DFT results

compound  space group  theory  result
V4SnC2Se  P-6m2  DFT (r2SCAN)  cell volume 103.2 Å³; number of formula units Z 1
AgTa3S6  P-62m  r2SCAN+rVV10  volume of the unit cell 202.3 Å³; number of atoms in the cell 10